First-principles data

Within rev-vdW-DF2, TlBiTeI2 (P21/m) is found to have a ρ_calc of 6.54 g/cc and a decomposition energy (negative if stable) of 53 meV per atom.